DFT results

compound; space group; method; remark; mixing enthalpy (reference states: In and Sn, both in space group I4/mmm) [meV/atom]
In3Sn; I4/mmm; LDA; doubtful: it includes the strain energy of another functional's geometry; 8.166